Computed values

Task: estimate the r²SCAN+U+rVV10 result for C12H24Cl2N4NiO18Sr2 [P-1].
Answer: electron effective mass parallel to the layers 25 mₑ, electron DOS effective mass 9.2 mₑ, N_c at room temperature 7e+20 per cm³, energy distance to the next-lowest conduction band with the same spin orientation 0.02 eV, absolute energy difference between the majority- and minority-spin conduction band edges 0.02 eV and m_h* 15 mₑ

Task: estimate the r²SCAN+rVV10 result for Pnma YAlO3(001) on P42/mnm IrO2(100) (remark: an idealized interface; this method failed its lab check).
Answer: inverse interface capacitance (electronic and ionic response) 1.4 m²/F and relaxed-ion EOT penalty 0.5 Å

Q: What does DD-r²SCANH with spin-orbit coupling give for chalcopyrite copper gallium telluride [I-42d]?
A: The smallest vertical gap relative to the band gap E_g, both from DD-r2SCANH is 0.00 eV.

Task: estimate the HSE06, as a correction to r²SCAN+rVV10 result for the Na2Ba2O3 (0001) surface [R-3m] (remark: about 0.6 eV more on a face of like energy).
Answer: HSE06 depth of the valence band maximum below the vacuum level 3.25 eV and surface HSE06 electron affinity -0.92 eV